First-principles data

- Ba6Mg2In (Fmmm), (010) surface, 14.9 Å film: r²SCAN+SOC (remark: doubtful: it includes the strain energy of another functional's geometry) specific surface energy 0.25 J m⁻²